Simulation summary

- LuNaS2 (#166): DFT-r2SCAN bulk modulus divided by modulus of rigidity 1.43, longitudinal wave velocity 4.48 km s⁻¹, shear-wave speed cs 2.69 km s⁻¹, Debye sound velocity vD 2.98 km s⁻¹, T_Debye 319 K, minimum lattice thermal conductivity 0.71 W/m·K
- In5CoGd (#123): DFT-r2SCAN relative change in magnetic moment per unit volumetric strain, (dM/M)/(dV/V) 0.98, modulus of hydrostatic compression 72.4 GPa
- Sn2AlSc6 (#189): DFT-r2SCAN local magnetic moment on Al -0.07 μB, local magnetic moment on Sn -0.06 μB
- Cr5V3 (#229): DFT-HSE06 (remark: doubtful: it includes the strain energy of another functional's geometry) E_form 0.6 eV atom⁻¹
- Sn3ZnCa2 (#194): DFT-r2SCAN calculated VBM–CBM gap 0.0 eV
- CuB2S4O16 (#2), absolute temperature 300 K: DFT-r2SCAN frequency ω at which the normalized cumulative κL reaches 50% 58 cm^-1
- Pb2HF10P (#2): r²SCAN+rVV10 average volume per atom 13 Å³/atom
- AlOCl (#59), absolute temperature 300 K: r²SCAN+rVV10 lattice thermal conductivity κL of an individual 100 nm crystallite along the a axis 16 W/m·K, single-grain lattice thermal conductivity κl (b axis, 100 nm grain) 14 W/m·K, κL ∥ c (within one 100 nm grain) 1.1 W/m·K
- CuNi2Sc2 (#127): DFT-r2SCAN ρλ along the worst axis 12.5 ×10⁻¹⁶ Ω m²
- Ba6Au3Ge (P21/m): DFT-r2SCAN electric field gradient Vzz at Ge -4.55 ×10²¹ V/m², electric field gradient asymmetry η at the germanium nucleus 0.91, abs(CQ) for Ge 21.6 MHz, maximum germanium nuclear quadrupole resonance (NQR) frequency 3.35 MHz
- Ga6AgSc (#65): DFT-r2SCAN theoretical density 6.66 g/cm³
- gamma-CuTi (#129), -1.2% isotropic strain within the (100) plane: DFT-r2SCAN unit-cell parameter c 5.792 angstrom, theoretical density 6.627 g/cm³, mean nearest-neighbour distance 2.575 angstrom, min. Cu–1NN distance 2.537 angstrom, longest Cu bond length in the first coordination shell 2.686 angstrom, strain component in the direction normal to (100) 1.402 % [expt.: unstrained CuTi (B11, P4/nmm): a = 3.12, c = 5.92 Å; unstrained CuTi (amorphous): density = 6.25 g/cm³]
- ZnIr3Rh4 (#12): DFT-r2SCAN average volume per atom 14 Å³/atom
- CsNa2CuO2 (I4/mmm): RPA@r²SCAN E_form -1.3 eV atom⁻¹
- Ga3Y10Si3 (#189): DFT-r2SCAN magnetization M 0.0 μB/atom
- ordered KMgAs0.5P0.5 (#99), P vacancy (V_P), at the chemical potential limit most favorable to the defect: r²SCAN+rVV10 with HSE06 band edges defect formation energy at mid-gap 1.04 eV